DFT results

La2Rh4Ga3Sn (P-4m2) by r2SCAN => real dielectric function ε1(633 nm) -1.3, imaginary part of the dielectric function at 633 nm 18
ScGeO (P4/nmm) by r2SCAN => real dielectric function ε1(633 nm) -7.5, imaginary part of the dielectric function at 633 nm 19